Calculations on Pd9LaBa2 [R-3m] with r2SCAN yield an interband part of Im ε(ω) at a photon energy of 0.5 eV of 31, an interband part of Im ε(ω) at a photon energy of 0.75 eV of 25, an interband part of Im ε(ω) at a photon energy of 1 eV of 31, an interband part of Im ε(ω) at a photon energy of 1.25 eV of 30, an interband part of Im ε(ω) at a photon energy of 1.5 eV of 27 and an interband part of Im ε(ω) at a photon energy of 2 eV of 21.
With PET-OMat-S+D3(BJ) (machine-learned potential), we obtain for VSeBr [P2_1/m] (at 6 GPa) (remark: doubtful: it relaxed to a cell whose proportions differ from the given one's by over 8%) a mean atomic volume of 18 Å^3/atom.